Calculated properties

[DFT (r2SCAN)] SrAlTh2TaO9 (space group P21, #4): magnetic moment = 0.00 μB/formula unit
[LDA (VWN)] MnRh2Al3 (space group P4/mmm, #123): magnetic moment = 2.10 μB/formula unit
[DFT (r2SCAN)] AgBiSCl2 (space group Cmcm, #63): magnetic moment = 0.00 μB/formula unit
[HSE06+D3] MgSbSe2Cl (space group P21/m): magnetic moment = 0.00 μB/formula unit
[DFT (r2SCAN)] VO (space group R-3, #148) (remark: the magnetic order is undecided): magnetic moment = 0.00 μB/formula unit
[DFT (r2SCAN)] Sc4CoNi2Rh (space group R-3m, #166): magnetic moment = 1.67 μB/formula unit
[HSEsol] CuTa2O6 (space group Imm2, #44) (remark: other calculations of this phase find no net moment): magnetic moment = 1.00 μB/formula unit
[DFT (PBEsol)] KEuAu2As2 (space group P-3m1, #164) (remark: another spin order may be lower): magnetic moment = 6.56 μB/formula unit
[r²SCAN+rVV10] H2Si6CO11 (space group Cm, #8): magnetic moment = 0.00 μB/formula unit
[DFT (r2SCAN)] AcPt3 (space group Pm-3m, #221): magnetic moment = 0.00 μB/formula unit
[DFT (r2SCAN)] Ti5MnCo6 (space group Cmmm, #65): magnetic moment = 8.66 μB/formula unit
[DFT (r2SCAN)] LiCuBe6Al (space group I41md): magnetic moment = 0.00 μB/formula unit
[AM05] CeGa (space group Cmcm, #63): magnetic moment = 0.86 μB/formula unit
[DFT (r2SCAN)] Nb2FeRuSb2 (space group Pm): magnetic moment = 0.00 μB/formula unit
[DFT (r2SCAN)] Th3P4-type La3Te4: magnetic moment = 0.00 μB/formula unit
[DFT (r2SCAN)] inverse Heusler Fe2RhGe: magnetic moment = 5.45 μB/formula unit
[r²SCAN+rVV10] MnGe2Se4 (space group Cm): magnetic moment = 0.00 μB/formula unit
[DFT (PBEsol)] HfCrCN (space group P3m1, #156) (remark: not the ground state): magnetic moment = 1.75 μB/formula unit
[optB88-vdW] VPBr (space group P3m1, #156) (remark: another spin order may be lower): magnetic moment = 1.00 μB/formula unit
[r²SCAN+U] Rb2Mn3O4 (space group C2/c): magnetic moment = 0.00 μB/formula unit
[DFT (r2SCAN)] YPdSn (space group P-6m2, #187): magnetic moment = 0.00 μB/formula unit
[r²SCAN+rVV10] HgZnBe2Te4 (space group P-4m2): magnetic moment = 0.00 μB/formula unit
[DFT (r2SCAN)] Tl2GaSn(AsO4)3 (space group P213): magnetic moment = 0.00 μB/formula unit
[DFT (r2SCAN)] TiV2C (space group Cmcm, #63): magnetic moment = 0.00 μB/formula unit